According to r2SCAN meta-GGA, TiFe2 (space group I4/mmm) has a cell volume V of 79.02 Å³ and a number of atoms in the cell of 6.
At the PBEsol+D3(BJ) level, In3Al2As5 (space group I-4m2) shows a cell volume V of 504.4 Å³ and a number of formula units Z of 2.
According to r2SCAN meta-GGA, Zn3Mn3GeReN8 (space group R3m) has a cell volume V (hexagonal axes, Z = 3) of 572.2 Å³ and a volume per atom of 11.92 Å³.
At the PET-OMat-S (machine-learned potential) level, wurtzite AlAs (space group P63mc) shows a cell volume V of 94.22 Å³ and a number of formula units Z of 2.